Simulation summary

Calculations on Li2Mg(CO3)2·2H2O (P2_1/c) with r2SCAN+rVV10 yield a cell volume (34 atoms) of 275.4 Å³.